CoTa2O6 (P4_2/mnm)
functional: r2SCAN+rVV10
cohesive energy: 7.04 eV per atom

Y2C electride (R-3m)
functional: r2SCAN meta-GGA
cohesive energy: 5.70 eV per atom